- LiZn2BO4 (space group #7): PET-OMAD, quasi-harmonic to first order, at constant pressure (on a structure that the potential relaxed and DFT didn't) MLIP-predicted specific heat at constant pressure at 300 K 137.6 J/(mol K)
- iron orthoniobate (FeNbO4) (space group #12): PET-OMat, quasi-harmonic to first order, at constant pressure (on a structure that the potential relaxed and DFT didn't) MLIP-predicted specific heat at constant pressure at 300 K 115.8 J/(mol K)
- potassium telluride (K2Te) (space group #62): a learned potential, quasi-harmonic to first order, at constant pressure, on a structure that the potential relaxed and DFT didn't MLIP-predicted specific heat at constant pressure at 300 K 76.8 J/(mol K)
- SnTa2O6 (space group #15): a learned potential, quasi-harmonic to first order, at constant pressure, on a structure that the potential relaxed and DFT didn't MLIP-predicted specific heat at constant pressure at 300 K 173.7 J/(mol K)
- Ir5Zn2AlB2 (space group #127): a learned potential, quasi-harmonic to first order, at constant pressure, on a structure that the potential relaxed and DFT didn't MLIP-predicted specific heat at constant pressure at 300 K 222 J/(mol K)
- SrIrSi3 (space group I4mm): PET-OMat, quasi-harmonic to first order, at constant pressure (on a structure that the potential relaxed and DFT didn't) MLIP-predicted specific heat at constant pressure at 300 K 114.5 J/(mol K)
- LuYCo4 (space group #216): a learned potential, quasi-harmonic to first order, at constant pressure, on a structure that the potential relaxed and DFT didn't MLIP-predicted specific heat at constant pressure at 300 K 145.2 J/(mol K)
- CdCN2 (space group R-3m): PET-MAD, quasi-harmonic to first order, at constant pressure (on a structure that the potential relaxed and DFT didn't) MLIP-predicted specific heat at constant pressure at 300 K 70.8 J/(mol K)